Computed values

compound	symmetry	experiment	method	S(298.15 K) [J/(mol K)]
tetragonal ScAgSe2	P-421m	-	GGA-PBEsol	154.36
B5N4P	I-4	-	r²SCAN	47.64
SrO	P63/mmc	SrO (Fm-3m): standard entropy = 54.4 J/(mol K) (298 K)	PET-OMAD-S (machine-learned potential)	54.52
tetragonal ordered SrS0.25Se0.75	P4/mmm	-	PET-OMAD-S (machine-learned potential)	78.94